TaSi7C8 (space group R3m) was studied in r2SCAN, where its conventional cell volume (hexagonal axes) equals 520.3 Å³ and its number of atoms in the cell equals 48.
Within r2SCAN+rVV10, Cs2TcBr6 (space group Fm-3m) is found to have a conventional cell volume of 1201 Å³, a number of formula units Z of 4 and a volume per atom of 33.36 Å³.
Within PBEsol, NiPdO2 (space group I4122) is found to have a conventional cell volume (16 atoms) of 174.7 Å³ and a volume per atom of 10.92 Å³.
zinc-blende CdTe (space group F-43m) was studied in CHGNet 0.3.0+D3(BJ) (machine-learned potential), where its conventional cell volume (Z = 4) equals 277.3 Å³.
HP-Bi2O3 (space group P31c) was studied in r2SCAN+rVV10+SOC, where its conventional cell volume equals 312.8 Å³ and its number of formula units Z equals 4.
Ge4SSeTe2 (space group R3m) was studied in MACE-MPA-0 (machine-learned potential), where its conventional cell volume (hexagonal axes) equals 605.2 Å³ and its number of atoms in the cell equals 24.
Within PBEsol, Ge2Sn2S3Se (space group Pm) is found to have a conventional cell volume of 178.3 Å³ and a number of atoms in the cell of 8.
Cu2SiS3 (space group Imm2) was studied in PET-OMat-S (machine-learned potential), where its conventional cell volume (Z = 2) equals 213.9 Å³ and its volume per atom equals 17.83 Å³.
Within PBEsol, Cs3AsO4 (space group P63) is found to have a conventional cell volume of 461.9 Å³ and a number of formula units Z of 2.
Ti6ScInN2 (space group P4/mmm) was studied in r2SCAN, where its conventional cell volume equals 150.3 Å³, its number of formula units Z equals 1 and its volume per atom equals 15.03 Å³.
Ru3Zn2Si (space group Cmmm) was studied in MS0, where its conventional cell volume (Z = 2) equals 154.9 Å³ and its volume per atom equals 12.91 Å³.
Within HSEsol+SOC, Li3ReO4 (space group I-42m) is found to have a conventional cell volume of 168.6 Å³ and a number of atoms in the cell of 16.